Calculations on Ni2Rh3InCo10 [Pm, no. 6] with r²SCAN (remark: another spin order may be lower) yield a total spin moment per formula unit of 22.15 μB. Calculations on Ti2ReB2 [P4/mbm] with GGA-PBEsol yield a total spin moment per formula unit of 0.00 μB. With r²SCAN, we obtain for Mn5O8 [C2/m, no. 12] a total spin moment per formula unit of 0.00 μB. With r²SCAN, we obtain for FrRuF6 [R-3m] (remark: other calculations of this phase find no net moment) a total spin moment per formula unit of 3.00 μB.